Crystal	Symmetry	Theory	Remark	Result
Sm3CoSn	Pm-3m	DFT (PBEsol)	doubtful	unit cell volume 133.0 Å³; number of formula units Z 1; volume per atom 26.59 Å³
CuCoSe2Br4	C2	r2SCAN+rVV10	-	volume of the unit cell (16 atoms) 389.8 Å³; volume per atom 24.36 Å³
GeSc2Te4	R-3m	rev-vdW-DF2	-	volume of the conventional unit cell (hexagonal axes, 21 atoms) 630.3 Å³
tetragonal NaBiSSe	I4_1md, no. 109	PET-OMAD-S+D3(BJ) (machine-learned potential)	-	volume of the conventional unit cell (Z = 4) 371.0 Å³
rhombohedral Ca2AsCl	R-3m, no. 166	PET-OMAD-S (machine-learned potential)	-	volume of the conventional unit cell (hexagonal axes) 307.6 Å³; number of formula units Z 3
L11 PtCo	R-3m	vdW-DF-cx	not the ground state	cell volume V (hexagonal axes, Z = 3) 79.05 Å³; volume per atom 13.18 Å³
Mn2B2Si	Cmmm	DFT (PBEsol)	-	cell volume 84.24 Å³; number of formula units Z 2
SrGeO4H2	I-42d	r2SCAN meta-GGA	-	volume of the conventional unit cell (Z = 4) 361.0 Å³
cubic CuCr4TiSe8	F-43m, no. 216	r2SCAN meta-GGA	-	cell volume V (56 atoms) 1175 Å³; volume per atom 20.99 Å³
orthorhombic Be4FeRu3Si4	Imm2, no. 44	SevenNet-0 (machine-learned potential)	-	conventional cell volume (24 atoms) 267.3 Å³; volume per atom 11.14 Å³
hexagonal YIr	P6_3/mmc, no. 194	r2SCAN+D3(BJ)	-	unit cell volume (Z = 2) 89.91 Å³
orthorhombic BeAl2Sn2N4	Pmc2_1, no. 26	r2SCAN+rVV10	-	unit cell volume (Z = 8) 926.6 Å³
trigonal In2YAlN4	P3m1, no. 156	DFT (PBEsol)	-	unit cell volume 118.1 Å³; number of atoms in the cell 8
triclinic Zn3InSi	P-1, no. 2	r2SCAN meta-GGA	-	unit cell volume 564.9 Å³; number of atoms in the cell 30; volume per atom 18.83 Å³
monoclinic Sb3GaSe2S2Te2	Cm, no. 8	PET-OMat-S+D3(BJ) (machine-learned potential)	-	unit cell volume (Z = 2) 534.6 Å³
monoclinic W4Mo3	C2/m, no. 12	DFT (PBEsol)	-	unit cell volume (14 atoms) 218.0 Å³
rhombohedral La2SeF4	R-3m, no. 166	r2SCAN meta-GGA	-	volume of the unit cell (hexagonal axes) 353.6 Å³; number of atoms in the cell 21
hexagonal SrHg2F6	P-62m, no. 189	r2SCAN+rVV10	-	cell volume V (Z = 1) 119.0 Å³; volume per atom 13.22 Å³
cubic LiCu2Si	Fm-3m, no. 225	DFT (PBEsol)	-	unit cell volume 183.2 Å³; number of formula units Z 4
orthorhombic BaGa2B2O7	Cmcm, no. 63	r2SCAN+rVV10	-	cell volume V 585.1 Å³; number of atoms in the cell 48
monoclinic Fe2Ni6Au	C2/m, no. 12	r2SCAN meta-GGA	-	cell volume V 209.3 Å³; number of formula units Z 2
monoclinic La2Ni2Te5	C2/m, no. 12	r2SCAN+rVV10	-	unit cell volume 1941 Å³; number of atoms in the cell 72
trigonal Ta9IrSb2	P-3c1, no. 165	r2SCAN+rVV10	-	cell volume (24 atoms) 426.2 Å³
AsAlN2	P3m1	DFT-LDA	-	conventional cell volume (Z = 1) 53.13 Å³
hexagonal dicobalt germanide	-	r2SCAN meta-GGA	-	cell volume V 69.06 Å³; number of atoms in the cell 6
Heusler Ru2TiSn	-	LAK	-	unit cell volume (Z = 4) 253.9 Å³
NaCuO2	Pnnm	r2SCAN+U	-	unit-cell volume (Z = 2) 89.76 Å³
rhombohedral Ga3Al5As4Bi4	R3m, no. 160	r2SCAN meta-GGA	-	cell volume V (hexagonal axes, 48 atoms) 1311 Å³; volume per atom 27.32 Å³
chalcopyrite copper gallium sulfide	I-42d, no. 122	PBE0	-	volume of the conventional unit cell (Z = 4) 302.2 Å³
rhombohedral Cr2Rh2C	R-3m, no. 166	DFT (PBEsol)	-	unit cell volume (hexagonal axes) 164.8 Å³; number of formula units Z 3; volume per atom 10.99 Å³
monoclinic Pb4SeTe3	C2/m, no. 12	DFT (PBEsol)	-	volume of the conventional unit cell 510.3 Å³; number of formula units Z 2
tetragonal Pb3HfTi2O9	P4mm, no. 99	SevenNet-l3i5 (machine-learned potential)	-	unit-cell volume (Z = 1) 212.4 Å³